{"formula": "alpha-NbPd3", "xc": "r2SCAN", "remark": "metallic, and in good metals electrons carry most of the heat", "electron thermal conductivity k_e at room temperature (WF law) [W/m·K]": 56, "Pugh's ratio B/G": 2.51, "longitudinal wave velocity [km/s]": 5.45, "transverse acoustic velocity [km/s]": 2.78, "v_m [km/s]": 3.11, "Debye temperature θ_D [K]": 374, "minimum lattice thermal conductivity [W/m·K]": 0.99}
{"formula": "CrB-type SrSi", "sg": "Cmcm", "xc": "r2SCAN", "remark": "metallic, and in good metals electrons carry most of the heat", "electron thermal conductivity k_e at room temperature (WF law) [W/m·K]": 18, "Pugh's ratio B/G": 1.39, "longitudinal wave velocity [km/s]": 5.14, "transverse acoustic velocity [km/s]": 3.11, "v_m [km/s]": 3.44, "Debye temperature θ_D [K]": 339, "minimum lattice thermal conductivity [W/m·K]": 0.69}
{"formula": "Mn5Si3-type Y5Si3", "xc": "r2SCAN", "remark": "metallic, and in good metals electrons carry most of the heat", "electron thermal conductivity k_e at room temperature (WF law) [W/m·K]": 5.5, "Pugh's ratio B/G": 1.32, "longitudinal wave velocity [km/s]": 5.83, "transverse acoustic velocity [km/s]": 3.58, "v_m [km/s]": 3.95, "Debye temperature θ_D [K]": 403, "minimum lattice thermal conductivity [W/m·K]": 0.85, "measured": "Debye temperature = 348 K (calorimetric, low-temperature specific heat)"}
{"formula": "Y3Mg2Al", "sg": "P-3m1", "xc": "r2SCAN", "remark": "metallic, and in good metals electrons carry most of the heat", "electron thermal conductivity k_e at room temperature (WF law) [W/m·K]": 18, "Pugh's ratio B/G": 1.51, "longitudinal wave velocity [km/s]": 5.16, "transverse acoustic velocity [km/s]": 3.06, "v_m [km/s]": 3.39, "Debye temperature θ_D [K]": 341, "minimum lattice thermal conductivity [W/m·K]": 0.72}
{"formula": "VCuGa2", "sg": "P4/mmm, no. 123", "xc": "r2SCAN", "remark": "metallic, and in good metals electrons carry most of the heat", "electron thermal conductivity k_e at room temperature (WF law) [W/m·K]": 83, "Pugh's ratio B/G": 1.58, "longitudinal wave velocity [km/s]": 5.57, "transverse acoustic velocity [km/s]": 3.27, "v_m [km/s]": 3.62, "Debye temperature θ_D [K]": 453, "minimum lattice thermal conductivity [W/m·K]": 1.2}
{"formula": "MAX-phase Zr2GaC", "xc": "r2SCAN", "remark": "metallic, and in good metals electrons carry most of the heat", "PBEsol Wiedemann-Franz electronic thermal conductivity κ_el at room temperature [W/m·K]": 30, "Pugh's ratio B/G": 1.44, "longitudinal wave velocity [km/s]": 6.38, "transverse acoustic velocity [km/s]": 3.83, "v_m [km/s]": 4.24, "Debye temperature θ_D [K]": 491, "minimum lattice thermal conductivity [W/m·K]": 1.2}
{"formula": "Cu3InS4", "sg": "I-42m, no. 121", "xc": "r2SCAN", "remark": "metallic, and in good metals electrons carry most of the heat", "electron thermal conductivity k_e at room temperature (WF law) [W/m·K]": 26, "Pugh's ratio B/G": 3.79, "longitudinal wave velocity [km/s]": 4.86, "transverse acoustic velocity [km/s]": 2.15, "v_m [km/s]": 2.42, "Debye temperature θ_D [K]": 270, "minimum lattice thermal conductivity [W/m·K]": 0.71}
{"formula": "ordered Mg3Ga0.5Al0.5", "sg": "P4/mmm, no. 123", "xc": "r2SCAN", "remark": "metallic, and in good metals electrons carry most of the heat", "electron thermal conductivity k_e at room temperature (WF law) [W/m·K]": 99, "Pugh's ratio B/G": 1.84, "longitudinal wave velocity [km/s]": 5.78, "transverse acoustic velocity [km/s]": 3.24, "v_m [km/s]": 3.61, "Debye temperature θ_D [K]": 393, "minimum lattice thermal conductivity [W/m·K]": 0.91}
{"formula": "BaMgIn2Ge", "sg": "Imm2, no. 44", "xc": "r2SCAN", "remark": "metallic, and in good metals electrons carry most of the heat", "PBEsol Wiedemann-Franz electronic thermal conductivity κ_el at room temperature [W/m·K]": 8.8, "Pugh's ratio B/G": 1.75, "longitudinal wave velocity [km/s]": 3.68, "transverse acoustic velocity [km/s]": 2.09, "v_m [km/s]": 2.33, "Debye temperature θ_D [K]": 229, "minimum lattice thermal conductivity [W/m·K]": 0.48}
{"formula": "BaMg2Sn2", "sg": "P4/nmm", "xc": "r2SCAN", "remark": "metallic, and in good metals electrons carry most of the heat", "electron thermal conductivity k_e at room temperature (WF law) [W/m·K]": 14, "Pugh's ratio B/G": 1.51, "longitudinal wave velocity [km/s]": 4.01, "transverse acoustic velocity [km/s]": 2.38, "v_m [km/s]": 2.63, "Debye temperature θ_D [K]": 254, "minimum lattice thermal conductivity [W/m·K]": 0.51}
{"formula": "IrPd3Al4", "sg": "P4/mmm", "xc": "r2SCAN", "remark": "metallic, and in good metals electrons carry most of the heat", "electron thermal conductivity k_e at room temperature (WF law) [W/m·K]": 66, "Pugh's ratio B/G": 2.79, "longitudinal wave velocity [km/s]": 5.50, "transverse acoustic velocity [km/s]": 2.71, "v_m [km/s]": 3.04, "Debye temperature θ_D [K]": 376, "minimum lattice thermal conductivity [W/m·K]": 1.0}
{"formula": "D03 Fe3Co", "sg": "Fm-3m", "case": "at 300 K", "xc": "r2SCAN", "remark": "metallic, and in good metals electrons carry most of the heat; the lattice part leaves out scattering by electrons, so may be too high", "PBEsol Wiedemann-Franz electronic thermal conductivity κ_el at room temperature [W/m·K]": 130, "phonon thermal conductivity [W/m·K]": 89, "lattice thermal conductivity without isotope scattering [W/m·K]": 96, "lattice thermal conductivity κ_L for 100 nm grains [W/m·K]": 54, "thermal diffusivity of the lattice [mm²/s]": 27, "isochoric volumetric heat capacity [MJ/(m³ K)]": 3.25, "anharmonic phonon linewidth as a percentage of phonon frequency (weighted by heat capacity)": 0.20}
{"formula": "LaRuIrGa2", "sg": "I-4m2, no. 119", "xc": "r2SCAN", "remark": "metallic, and in good metals electrons carry most of the heat", "electron thermal conductivity k_e at room temperature (WF law) [W/m·K]": 14, "Pugh's ratio B/G": 2.74, "longitudinal wave velocity [km/s]": 4.25, "transverse acoustic velocity [km/s]": 2.10, "v_m [km/s]": 2.36, "Debye temperature θ_D [K]": 264, "minimum lattice thermal conductivity [W/m·K]": 0.66}
{"formula": "TaIr3Al2", "sg": "P4/mmm, no. 123", "xc": "r2SCAN", "remark": "metallic, and in good metals electrons carry most of the heat", "electron thermal conductivity k_e at room temperature (WF law) [W/m·K]": 130, "Pugh's ratio B/G": 1.81, "longitudinal wave velocity [km/s]": 5.44, "transverse acoustic velocity [km/s]": 3.06, "v_m [km/s]": 3.41, "Debye temperature θ_D [K]": 419, "minimum lattice thermal conductivity [W/m·K]": 1.1}
{"formula": "V4GaGeC2", "sg": "P-6m2", "xc": "r2SCAN", "remark": "metallic, and in good metals electrons carry most of the heat", "electron thermal conductivity k_e at room temperature (WF law) [W/m·K]": 35, "Pugh's ratio B/G": 1.58, "longitudinal wave velocity [km/s]": 7.41, "transverse acoustic velocity [km/s]": 4.34, "v_m [km/s]": 4.81, "Debye temperature θ_D [K]": 630, "minimum lattice thermal conductivity [W/m·K]": 1.7}
{"formula": "ordered Ti2Ge0.5Si0.5C", "sg": "P-6m2, no. 187", "xc": "r2SCAN", "remark": "metallic, and in good metals electrons carry most of the heat", "electron thermal conductivity k_e at room temperature (WF law) [W/m·K]": 35, "Pugh's ratio B/G": 1.40, "longitudinal wave velocity [km/s]": 8.13, "transverse acoustic velocity [km/s]": 4.92, "v_m [km/s]": 5.44, "Debye temperature θ_D [K]": 687, "minimum lattice thermal conductivity [W/m·K]": 1.8}